{"formula": "hexagonal Sc₆PtSn₂", "sg": "No. 189", "xc": "DFT (r2SCAN)", "permittivity at 633 nm (ε1)": 1.7, "permittivity at 633 nm (ε2)": 12}
{"formula": "AgGaO2", "sg": "Pna21", "xc": "DFT (r2SCAN)", "longest distance from Ga to its first shell of neighbours [Å]": 1.853}
{"formula": "LiBaAs", "sg": "P-6m2", "case": "As vacancy", "xc": "hybrid DFT (HSE06)", "remark": "further charges may be stable", "transition level above valence band (+3/+2) [eV]": 0.02, "transition level below conduction band (+3/+2) [eV]": 1.20, "transition level above valence band (+2/+1) [eV]": 0.69, "transition level below conduction band (+2/+1) [eV]": 0.54, "transition level above valence band (+1/0) [eV]": 1.22, "transition level below conduction band (+1/0) [eV]": 0.00}
{"formula": "CdZn5O6", "sg": "Pmm2", "xc": "DFT (r2SCAN)", "computed smallest direct gap [eV]": 0.812}